DFT results

DFT-r2SCAN run on Mn5Ta2O12 in R-3 finished: calculated density = 6.65 g/cm3, energy of cohesion = 5.91 eV per atom
DFT-r2SCAN run on orthorhombic PdSe2 in Pbca, neutral Se vacancy, 24-atom cell finished: D(E) averaged from about 0.4 eV below to about 0.4 eV above EF = 0.605 states/eV per atom